Simulation summary

## NaNbWO6 (space group P-421m), +1% biaxial strain in the (001) plane
PET-MAD-S 1.6 (machine-learned potential) results
energy relative to the unstrained cell: 2.004 meV/atom
mean in-plane stress, positive in tension: 2.570 GPa

## MgScPt (space group Cmcm)
BEEF-vdW results
volume: 19 Å³/atom